Simulation summary

r2SCAN + SOC run on orthorhombic ordered CaTe₀.₈S₀.₂ (No. 71), p-type carriers finished: Seebeck coefficient α for a doping density of 1e+18/cm³ at 300 K = 385 μV K⁻¹, Seebeck coefficient α for a doping density of 1e+19/cm³ at 300 K = 199 μV K⁻¹, Seebeck coefficient α for a doping density of 1e+20/cm³ at 300 K = 73 μV K⁻¹, Seebeck coefficient α for a doping density of 1e+21/cm³ at 300 K = 24 μV K⁻¹
HSE06 + SOC run on monoclinic ordered PtTe₀.₅Se₁.₅ (No. 12), electron transport finished: Seebeck coefficient α for a doping density of 1e+18/cm³ at 300 K = -482 μV K⁻¹, Seebeck coefficient α for a doping density of 1e+19/cm³ at 300 K = -299 μV K⁻¹, Seebeck coefficient α for a doping density of 1e+20/cm³ at 300 K = -123 μV K⁻¹, Seebeck coefficient α for a doping density of 1e+21/cm³ at 300 K = -49 μV K⁻¹
r2SCAN + SOC run on tetragonal Ba₅Bi₂OSe (No. 123), electron transport (remark: The undoped crystal's own electrons and holes change the coefficient by 10 μV/K or more up to 10¹⁸ per cm³ at 600 K and up to 10¹⁹ at 900 K, and the second set's often at heavier doping and lower temperature too. Those values, of which some even have their sign reversed, hang on the gap, and on giving electrons and holes the same relaxation time. r2SCAN usually makes a gap too narrow. HSE06 gives these bands a gap of 0.44 eV) finished: Seebeck coefficient α for a doping density of 1e+18/cm³ at 300 K = -325 μV K⁻¹, Seebeck coefficient α for a doping density of 1e+19/cm³ at 300 K = -150 μV K⁻¹, Seebeck coefficient α for a doping density of 1e+20/cm³ at 300 K = -49 μV K⁻¹, Seebeck coefficient α for a doping density of 1e+21/cm³ at 300 K = -44 μV K⁻¹
r2SCAN + SOC run on tetragonal Cu₃PO₄ (No. 121), p-type carriers (remark: The undoped crystal's own electrons and holes change the coefficient by 10 μV/K or more up to 10²¹ per cm³ at 300 K, up to 10²¹ at 600 K and up to 10²¹ at 900 K, and the second set's often at heavier doping and lower temperature too. Those values, of which some even have their sign reversed, hang on the overlap, and on giving electrons and holes the same relaxation time. r2SCAN can close a real gap. HSE06 gives these bands a gap of 1.26 eV) finished: Seebeck coefficient α for a doping density of 1e+18/cm³ at 300 K = 0 μV K⁻¹, Seebeck coefficient α for a doping density of 1e+19/cm³ at 300 K = 1 μV K⁻¹, Seebeck coefficient α for a doping density of 1e+20/cm³ at 300 K = 9 μV K⁻¹, Seebeck coefficient α for a doping density of 1e+21/cm³ at 300 K = 46 μV K⁻¹
HSE06 + SOC run on K4Be3O5 (C2/c), electrons finished: Seebeck coefficient α for a doping density of 1e+18/cm³ at 300 K = -407 μV K⁻¹, Seebeck coefficient α for a doping density of 1e+19/cm³ at 300 K = -216 μV K⁻¹, Seebeck coefficient α for a doping density of 1e+20/cm³ at 300 K = -68 μV K⁻¹
HSE06 + SOC run on BaAuGa (P213), electrons finished: Seebeck coefficient α for a doping density of 1e+18/cm³ at 300 K = 10 μV K⁻¹, Seebeck coefficient α for a doping density of 1e+19/cm³ at 300 K = 10 μV K⁻¹, Seebeck coefficient α for a doping density of 1e+20/cm³ at 300 K = 10 μV K⁻¹, Seebeck coefficient α for a doping density of 1e+21/cm³ at 300 K = 1 μV K⁻¹
r2SCAN + SOC run on orthorhombic GeSe₂ (No. 72), electron transport finished: Seebeck coefficient α for a doping density of 1e+18/cm³ at 300 K = -400 μV K⁻¹, Seebeck coefficient α for a doping density of 1e+19/cm³ at 300 K = -210 μV K⁻¹, Seebeck coefficient α for a doping density of 1e+20/cm³ at 300 K = -67 μV K⁻¹
r2SCAN + SOC run on monoclinic YBi₂InO₆ (No. 14), electron transport finished: Seebeck coefficient α for a doping density of 1e+18/cm³ at 300 K = -616 μV K⁻¹, Seebeck coefficient α for a doping density of 1e+19/cm³ at 300 K = -418 μV K⁻¹, Seebeck coefficient α for a doping density of 1e+20/cm³ at 300 K = -226 μV K⁻¹, Seebeck coefficient α for a doping density of 1e+21/cm³ at 300 K = -64 μV K⁻¹
r2SCAN + SOC run on trigonal ordered Mg₀.₅Hg₀.₅Se (No. 156), electron transport (remark: The undoped crystal's own electrons and holes change the coefficient by 10 μV/K or more up to 10¹⁸ per cm³ at 900 K, and the second set's often at heavier doping and lower temperature too. Those values hang on the gap, and on giving electrons and holes the same relaxation time. r2SCAN usually makes a gap too narrow. HSE06 gives these bands a gap of 1.03 eV) finished: Seebeck coefficient α for a doping density of 1e+18/cm³ at 300 K = -196 μV K⁻¹, Seebeck coefficient α for a doping density of 1e+19/cm³ at 300 K = -64 μV K⁻¹
r2SCAN + SOC run on CaBi2O6 (P-31m), electrons finished: Seebeck coefficient α for a doping density of 1e+18/cm³ at 300 K = -371 μV K⁻¹, Seebeck coefficient α for a doping density of 1e+19/cm³ at 300 K = -184 μV K⁻¹, Seebeck coefficient α for a doping density of 1e+20/cm³ at 300 K = -56 μV K⁻¹
r2SCAN + SOC run on monoclinic Li₅TaO₅ (No. 12), p-type carriers finished: Seebeck coefficient α for a doping density of 1e+18/cm³ at 300 K = 739 μV K⁻¹, Seebeck coefficient α for a doping density of 1e+19/cm³ at 300 K = 540 μV K⁻¹, Seebeck coefficient α for a doping density of 1e+20/cm³ at 300 K = 344 μV K⁻¹, Seebeck coefficient α for a doping density of 1e+21/cm³ at 300 K = 158 μV K⁻¹
r2SCAN + SOC run on BaYCuTeSe2 (Cmcm), electrons (remark: The undoped crystal's own electrons and holes change the coefficient by 10 μV/K or more up to 10¹⁸ per cm³ at 900 K, and the second set's often at heavier doping and lower temperature too. Those values hang on the gap, and on giving electrons and holes the same relaxation time. r2SCAN usually makes a gap too narrow. HSE06 gives these bands a gap of 1.32 eV) finished: Seebeck coefficient α for a doping density of 1e+18/cm³ at 300 K = -453 μV K⁻¹, Seebeck coefficient α for a doping density of 1e+19/cm³ at 300 K = -259 μV K⁻¹, Seebeck coefficient α for a doping density of 1e+20/cm³ at 300 K = -94 μV K⁻¹, Seebeck coefficient α for a doping density of 1e+21/cm³ at 300 K = -23 μV K⁻¹
r2SCAN + SOC run on Zr3O3N2 (Cmcm), electrons finished: Seebeck coefficient α for a doping density of 1e+18/cm³ at 300 K = -563 μV K⁻¹, Seebeck coefficient α for a doping density of 1e+19/cm³ at 300 K = -366 μV K⁻¹, Seebeck coefficient α for a doping density of 1e+20/cm³ at 300 K = -185 μV K⁻¹, Seebeck coefficient α for a doping density of 1e+21/cm³ at 300 K = -59 μV K⁻¹
r2SCAN + SOC run on rhombohedral SnGe₄Te₄Se (No. 160), electron transport (remark: The undoped crystal's own electrons and holes change the coefficient by 10 μV/K or more up to 10¹⁸ per cm³ at 600 K and up to 10¹⁹ at 900 K, and the second set's often at heavier doping and lower temperature too. Those values hang on the gap, and on giving electrons and holes the same relaxation time. r2SCAN usually makes a gap too narrow. HSE06 gives these bands a gap of 0.61 eV) finished: Seebeck coefficient α for a doping density of 1e+18/cm³ at 300 K = -416 μV K⁻¹, Seebeck coefficient α for a doping density of 1e+19/cm³ at 300 K = -227 μV K⁻¹, Seebeck coefficient α for a doping density of 1e+20/cm³ at 300 K = -99 μV K⁻¹, Seebeck coefficient α for a doping density of 1e+21/cm³ at 300 K = -56 μV K⁻¹
HSE06 + SOC run on HgZn2Se3 (Cc), holes finished: Seebeck coefficient α for a doping density of 1e+18/cm³ at 300 K = 485 μV K⁻¹, Seebeck coefficient α for a doping density of 1e+19/cm³ at 300 K = 292 μV K⁻¹, Seebeck coefficient α for a doping density of 1e+20/cm³ at 300 K = 127 μV K⁻¹, Seebeck coefficient α for a doping density of 1e+21/cm³ at 300 K = 43 μV K⁻¹
r2SCAN + SOC run on Ba2(C3O3N3)(OCN) (P-1), holes (remark: The holes are so heavy that they may hop rather than move in bands, which the calculation assumes) finished: Seebeck coefficient α for a doping density of 1e+18/cm³ at 300 K = 754 μV K⁻¹, Seebeck coefficient α for a doping density of 1e+19/cm³ at 300 K = 556 μV K⁻¹, Seebeck coefficient α for a doping density of 1e+20/cm³ at 300 K = 357 μV K⁻¹, Seebeck coefficient α for a doping density of 1e+21/cm³ at 300 K = 153 μV K⁻¹
HSE06 + SOC run on rhombohedral Zn₂ScSbO₆ (No. 146), electron transport finished: Seebeck coefficient α for a doping density of 1e+18/cm³ at 300 K = -356 μV K⁻¹, Seebeck coefficient α for a doping density of 1e+19/cm³ at 300 K = -171 μV K⁻¹, Seebeck coefficient α for a doping density of 1e+20/cm³ at 300 K = -49 μV K⁻¹
HSE06 + SOC run on monoclinic ordered Cd₀.₅Zn₀.₅Se (No. 8), electron transport finished: Seebeck coefficient α for a doping density of 1e+18/cm³ at 300 K = -230 μV K⁻¹, Seebeck coefficient α for a doping density of 1e+19/cm³ at 300 K = -80 μV K⁻¹, Seebeck coefficient α for a doping density of 1e+20/cm³ at 300 K = -21 μV K⁻¹
r2SCAN + SOC run on trigonal Rb₃Sb₂Br₉ (No. 164), p-type carriers finished: Seebeck coefficient α for a doping density of 1e+18/cm³ at 300 K = 539 μV K⁻¹, Seebeck coefficient α for a doping density of 1e+19/cm³ at 300 K = 340 μV K⁻¹, Seebeck coefficient α for a doping density of 1e+20/cm³ at 300 K = 146 μV K⁻¹, Seebeck coefficient α for a doping density of 1e+21/cm³ at 300 K = 27 μV K⁻¹
HSE06 + SOC run on GeF2 (P212121), electrons finished: Seebeck coefficient α for a doping density of 1e+18/cm³ at 300 K = -543 μV K⁻¹, Seebeck coefficient α for a doping density of 1e+19/cm³ at 300 K = -348 μV K⁻¹, Seebeck coefficient α for a doping density of 1e+20/cm³ at 300 K = -170 μV K⁻¹, Seebeck coefficient α for a doping density of 1e+21/cm³ at 300 K = -76 μV K⁻¹
HSE06 + SOC run on hexagonal ScCuGe (No. 189), electron transport finished: Seebeck coefficient α for a doping density of 1e+18/cm³ at 300 K = -15 μV K⁻¹, Seebeck coefficient α for a doping density of 1e+19/cm³ at 300 K = -15 μV K⁻¹, Seebeck coefficient α for a doping density of 1e+20/cm³ at 300 K = -15 μV K⁻¹, Seebeck coefficient α for a doping density of 1e+21/cm³ at 300 K = -4 μV K⁻¹
HSE06 + SOC run on chalcopyrite ZnGeP₂, p-type carriers finished: Seebeck coefficient α for a doping density of 1e+18/cm³ at 300 K = 468 μV K⁻¹, Seebeck coefficient α for a doping density of 1e+19/cm³ at 300 K = 284 μV K⁻¹, Seebeck coefficient α for a doping density of 1e+20/cm³ at 300 K = 138 μV K⁻¹, Seebeck coefficient α for a doping density of 1e+21/cm³ at 300 K = 41 μV K⁻¹
r2SCAN + SOC run on Ba3Sb2P (P-62m), electrons (remark: The undoped crystal's own electrons and holes change the coefficient by 10 μV/K or more up to 10¹⁸ per cm³ at 600 K and up to 10¹⁹ at 900 K, and the second set's often at heavier doping and lower temperature too. Those values hang on the gap, and on giving electrons and holes the same relaxation time. r2SCAN usually makes a gap too narrow. HSE06 gives these bands a gap of 0.62 eV) finished: Seebeck coefficient α for a doping density of 1e+18/cm³ at 300 K = -446 μV K⁻¹, Seebeck coefficient α for a doping density of 1e+19/cm³ at 300 K = -257 μV K⁻¹, Seebeck coefficient α for a doping density of 1e+20/cm³ at 300 K = -118 μV K⁻¹, Seebeck coefficient α for a doping density of 1e+21/cm³ at 300 K = -23 μV K⁻¹
HSE06 + SOC run on BaW2TeO9 (P21), electrons finished: Seebeck coefficient α for a doping density of 1e+18/cm³ at 300 K = -717 μV K⁻¹, Seebeck coefficient α for a doping density of 1e+19/cm³ at 300 K = -519 μV K⁻¹, Seebeck coefficient α for a doping density of 1e+20/cm³ at 300 K = -323 μV K⁻¹, Seebeck coefficient α for a doping density of 1e+21/cm³ at 300 K = -140 μV K⁻¹